At the r2SCAN level, RuMoVTi [F4̄3m] shows a volume of the unit cell of 229.0 Å³ and a number of atoms in the cell of 16.

According to bond-order (force field), Cd₃Se₂Te [Fdd2] has a cell volume V of 2838 Å³, a number of atoms in the cell of 96 and a volume per atom of 29.57 Å³.